{"formula": "NbZrHf2N4", "sg": "P4mm, #99", "xc": "PBEsol+DMFT", "electronic specific heat coefficient Cel/T [mJ/(mol K²)]": 6.472}
{"formula": "CuBa2O3", "sg": "Immm, #71", "case": "+1% uniaxial strain along [001]", "xc": "PBEsol+DMFT", "electronic specific heat coefficient Cel/T [mJ/(mol K²)]": 2.016}
{"formula": "Ir2FeHf3", "sg": "P4/mmm, #123", "xc": "PBEsol+DMFT", "electronic specific heat coefficient Cel/T [mJ/(mol K²)]": 21.072}
{"formula": "rhodium (Rh)", "sg": "P63/mmc, #194", "case": "+2% biaxial strain in the (0001) plane, other dimensions held", "measured": "unstrained Rh (Fm-3m): Sommerfeld coefficient = 4.89 mJ/(mol K²)", "xc": "PBEsol+DMFT", "electronic specific heat coefficient Cel/T [mJ/(mol K²)]": 4.411}
{"formula": "Co2Pd2Ni3", "sg": "Cm", "case": "+3% shear strain between [010] and [100]", "xc": "PBEsol+DMFT", "remark": "doubtful: differences from other cells or methods may come from unequal k-meshes, smearings or other settings", "electronic specific heat coefficient Cel/T [mJ/(mol K²)]": 234.85}
{"formula": "FeIr2Al4", "sg": "I4/mmm", "xc": "PBEsol+DMFT", "electronic specific heat coefficient Cel/T [mJ/(mol K²)]": 7.168}
{"formula": "ordered Pd2Ge0.5Si0.5", "sg": "P4/mmm, #123", "xc": "PBEsol+DMFT", "electronic specific heat coefficient Cel/T [mJ/(mol K²)]": 2.424}
{"formula": "Bi2TiSc3P2", "sg": "P3m1, #156", "xc": "PBEsol+DMFT", "electronic specific heat coefficient Cel/T [mJ/(mol K²)]": 16.728}
{"formula": "FeCrH", "sg": "Pmma, #51", "xc": "PBEsol+DMFT", "electronic specific heat coefficient Cel/T [mJ/(mol K²)]": 8.097}
{"formula": "GaRu5", "sg": "Cmmm, #65", "xc": "PBEsol+DMFT", "electronic specific heat coefficient Cel/T [mJ/(mol K²)]": 21.402}
{"formula": "MnIr4Al5", "sg": "P4/mmm", "xc": "PBEsol+DMFT", "electronic specific heat coefficient Cel/T [mJ/(mol K²)]": 37.26}
{"formula": "Ir3Co3Cr2", "sg": "Fmmm, #69", "case": "+1.5% uniaxial strain along [100]", "xc": "PBEsol+DMFT", "electronic specific heat coefficient Cel/T [mJ/(mol K²)]": 45.480}
{"formula": "Al4CuCoTa4", "sg": "Amm2, #38", "xc": "PBEsol+DMFT", "electronic specific heat coefficient Cel/T [mJ/(mol K²)]": 24.61}
{"formula": "Ni7Ga", "sg": "I4/mmm", "xc": "PBEsol+DMFT", "electronic specific heat coefficient Cel/T [mJ/(mol K²)]": 79.848}
{"formula": "WIr3Co2", "sg": "C2/m", "case": "-1.5% uniaxial strain along [001]", "xc": "PBEsol+DMFT", "electronic specific heat coefficient Cel/T [mJ/(mol K²)]": 22.992}
{"formula": "NiCoBaP2(100)", "sg": "I-4m2, #119", "case": "5.7 Å film", "xc": "PBEsol+DMFT", "electronic specific heat coefficient Cel/T [mJ/(mol K²)]": 4.600}